## Pnma CaZrO3(010) on Pnnm FeP2(101)
r2SCAN+rVV10 with HSE06 band edges results
ΔEv (CaZrO3 relative to FeP2): -2.58 eV
ΔEc (CaZrO3 relative to FeP2): 1.44 eV

## RbCl(110) (Fm-3m)/RbHoSe2(10-14) (R-3m)
r2SCAN+rVV10 with HSE06 band edges results
remark: 4f levels left out
ΔEv (RbCl relative to RbHoSe2): -2.90 eV
ΔEc (RbCl relative to RbHoSe2): 0.830 eV

## AlGaAs2(001) (P-4m2) [zincblende (100)]/AgAuF4(100) (I4/mcm)
r2SCAN+rVV10 with HSE06 band edges results
ΔEv (AlGaAs2 relative to AgAuF4): 1.60 eV

## MoS2(0001) (P6_3/mmc)/SrTiO3(100) (Pm-3m), fit 2
r2SCAN+rVV10 with HSE06 band edges results
ΔEv (MoS2 relative to SrTiO3): 1.34 eV
ΔEc (MoS2 relative to SrTiO3): -0.548 eV

## LaOBr(001) (P4/nmm)/BaTiO3(100) (P4mm)
r2SCAN+rVV10 with HSE06 band edges results
ΔEv (LaOBr relative to BaTiO3): -1.08 eV
ΔEc (LaOBr relative to BaTiO3): 0.657 eV

## AgInTe2(110) (I-42d)/SnO2(100) (P4_2/mnm)
r2SCAN+rVV10 with HSE06 band edges results
ΔEv (AgInTe2 relative to SnO2): 2.82 eV
ΔEc (AgInTe2 relative to SnO2): 0.765 eV

## InGaP2(100) (P-4m2) [zincblende (110)]/Ga2AsP(112) (P-4m2) [zincblende (110)], fit 4
HSE06 results
remark: not checked against measurements
ΔEv (InGaP2 relative to Ga2AsP): -0.14 eV
ΔEc (InGaP2 relative to Ga2AsP): -0.11 eV

## MgH2(100) (P4_2/mnm)/Ge(100) (Fd-3m)
r2SCAN+rVV10 with HSE06 band edges results
ΔEv (MgH2 relative to Ge): -3.39 eV
ΔEc (MgH2 relative to Ge): 0.821 eV

## Cu2SiS3(010) (Cc)/AlSb(110) (F-43m)
r2SCAN+rVV10 with HSE06 band edges results
ΔEv (Cu2SiS3 relative to AlSb): -0.30 eV
ΔEc (Cu2SiS3 relative to AlSb): 0.65 eV

## P63mc AlN(10-10) on P42/mnm TiO2(110)
r2SCAN+rVV10 with HSE06 band edges results
ΔEv (AlN relative to TiO2): 1.06 eV
ΔEc (AlN relative to TiO2): 3.33 eV

## Bi12SiO20(110) (I23)/BaTe2(112) (I4/mcm)
r2SCAN+rVV10 with HSE06 band edges results
ΔEv (Bi12SiO20 relative to BaTe2): -2.62 eV

## P-3m1 HfS2(0001) on R3m InSe(0001)
r2SCAN+rVV10 with HSE06 band edges results
ΔEv (HfS2 relative to InSe): -0.870 eV
ΔEc (HfS2 relative to InSe): -0.148 eV